Q: What does hybrid DFT (HSE06) give for AlZn$_{2}$CuTe$_{4}$ (I-42m)?
A: The unit cell volume is 453.3 Å³, the number of atoms in the cell is 16 and the volume per atom is 28.33 Å³.